Computed values

the InTeBr bilayer was studied in r²SCAN+rVV10 (remark: this method failed a lab check: normal stiffness), where its normal stiffness equals 32.6 GPa/nm.